Calculated properties

r2SCAN+rVV10 gives wurtzite cadmium(II) sulfide (P63mc) a flatness of the equilibrium shape of 1, a share of the equilibrium shape on its main form of face of 34 %, a mean surface energy of the equilibrium shape of 0.61 J/m² and a formation energy of a 5 nm particle of -0.660 eV per atom.